{"formula": "Sn2HgMgP4", "sg": "I-4, tetragonal", "case": "hole carriers", "xc": "HSE06+SOC", "highest power factor over relaxation time (with a coefficient of at least 100 microvolt per K, 300 K) [×10¹⁰ W/(m K² s)]": 13}
{"formula": "AlAgRbF6", "sg": "C2, monoclinic", "xc": "DFT-HSE06", "remark": "without LO-TO splitting", "top optical phonon [cm⁻¹]": 618}
{"formula": "Bi2TbO4Br", "sg": "P4/mmm, tetragonal", "case": "antisite Bi on the Tb sublattice (Bi_Tb)", "xc": "r2SCAN with HSE06 band edges", "remark": "further charges may be stable; 4f levels left out", "transition level above valence band (+2/+1) [eV]": 0.52, "transition level below conduction band (+2/+1) [eV]": 1.75, "transition level above valence band (+1/0) [eV]": 0.60, "transition level below conduction band (+1/0) [eV]": 1.68}
{"formula": "Hg2Cd3S4Te", "sg": "R3m, rhombohedral", "xc": "DFT-r2SCAN", "lowest optical phonon at the zone centre (negative if imaginary) [cm⁻¹]": 16.49}